Crystal	Symmetry	Theory	Heavier-to-lighter carrier mean effective mass ratio
lithium tellurite	C2/c	r2SCAN+rVV10	2.14